DFT results

amorphous Ge47In13Te40 by r2SCAN+rVV10 (remark: a learned potential made the glass) → mass density (ρ) 5.664 g cm⁻³, Young's modulus of elasticity 39.819 GPa, mean coordination 3.327, average bond distance 2.694 Å, E_form -0.005 eV atom⁻¹